Calculated properties

compound; space group; functional; result
La3Pd4Sn7; C2/m; r²SCAN; "shear modulus 29.7 GPa; Young modulus 79.7 GPa; Poisson ratio 0.34; theoretical density 8.38 g cm⁻³; bulk modulus of elasticity 82.8 GPa; universal anisotropy index A^U 0.38"
CeIrZn2; Cmcm; r²SCAN; "shear modulus 42 GPa; Young modulus 112 GPa"
L12 TiIr3; Pm-3m; r²SCAN; "shear modulus 182 GPa; Young modulus 459 GPa"
SrMgZn3; P42/mmc; r²SCAN; "shear modulus 18.3 GPa; Young modulus 48.5 GPa; Poisson ratio 0.33; theoretical density 4.69 g cm⁻³; bulk modulus of elasticity 46.4 GPa; universal anisotropy index A^U 3.2"
BiScO3; R3c; r²SCAN; "shear modulus 42.5 GPa; Young modulus 109 GPa; Poisson ratio 0.28; theoretical density 7.27 g cm⁻³; bulk modulus of elasticity 80.7 GPa; universal anisotropy index A^U 1.4"
Y13Co2; P-1; r²SCAN; "shear modulus 23 GPa; Young modulus 58 GPa"
Co3(BO3)2; Pnnm; r2SCAN+U; "shear modulus 63.6 GPa; Young modulus 168 GPa; Poisson ratio 0.32; theoretical density 4.66 g cm⁻³; bulk modulus of elasticity 152 GPa; universal anisotropy index A^U 0.37"
Ba3FeSbO7; I4mm; r2SCAN+U; "shear modulus 56.4 GPa; Young modulus 143 GPa; Poisson ratio 0.27; theoretical density 6.43 g cm⁻³; bulk modulus of elasticity 96.6 GPa; universal anisotropy index A^U 0.64"
Ba3AgCd2In; Cmcm; r²SCAN; "shear modulus 12 GPa; Young modulus 31 GPa"
CuHgTeI; Pna21; r2SCAN+rVV10; "shear modulus 11 GPa; Young modulus 30 GPa"
YMnSi; P4/nmm; r²SCAN; "shear modulus 66 GPa; Young modulus 157 GPa"
NiAuAs2; P-3m1; r²SCAN; "shear modulus 12.5 GPa; Young modulus 36.3 GPa; Poisson ratio 0.45; theoretical density 9.89 g cm⁻³; bulk modulus of elasticity 122 GPa; universal anisotropy index A^U 28"
Ta3Te4Se2; C2/m; r2SCAN+rVV10; "shear modulus 25.5 GPa; Young modulus 62.4 GPa; Poisson ratio 0.22; theoretical density 8.81 g cm⁻³; bulk modulus of elasticity 31.5 GPa; universal anisotropy index A^U 2.6"
TiCrPt6; P63/mmc; r²SCAN; "shear modulus 92 GPa; Young modulus 247 GPa"
ZrMoO4; I41/amd; r2SCAN+U; "shear modulus 141 GPa; Young modulus 360 GPa; Poisson ratio 0.28; theoretical density 6.60 g cm⁻³; bulk modulus of elasticity 271 GPa; universal anisotropy index A^U 0.81"
Ca2RhZn; P21/m; r²SCAN; "shear modulus 23.1 GPa; Young modulus 59.0 GPa; Poisson ratio 0.28; theoretical density 4.31 g cm⁻³; bulk modulus of elasticity 43.8 GPa; universal anisotropy index A^U 0.23"